First-principles data

formula  symmetry  method  DOS at EF [per eV per atom]
orthorhombic Bi2SbAs3  Pmmn, no. 59  r2SCAN+rVV10  0.13
trigonal Rh2Co  P-3m1, no. 164  r²SCAN  1.06
orthorhombic VPdK2S4  Fddd, no. 70  r2SCAN+rVV10  0.54
tetragonal ZnRh2Sc  P4/mmm, no. 123  r²SCAN  0.33
tetragonal SnIn4Ag15  P4/mmm, no. 123  r²SCAN  0.27
tetragonal CrTlBrCl2  P4/mmm, no. 123  r2SCAN+U+rVV10  0.16
orthorhombic W14NbTa  Cmmm, no. 65  r²SCAN  0.35
hexagonal AlAuMg2  P6_3/mmc, no. 194  r²SCAN  0.24
LaPd4Al8  I4/mmm  r²SCAN  0.30
rhombohedral ZrScPSe  R3m, no. 160  r²SCAN  0.27
orthorhombic CuZr2Y  Immm, no. 71  r²SCAN  0.88
RhV2S4  C2/m  r²SCAN  0.46